1. LiBa$_{3}$SrBi$_{3}$O$_{12}$ (R-3m): PBEsol (remark: doubtful: the cell and its end members may not have kept one structure) LiBa$_{4}$Bi$_{3}$O$_{12}$–LiSr$_{4}$Bi$_{3}$O$_{12}$ mixing energy (Im-3m endmembers as reference) 0.444 meV/atom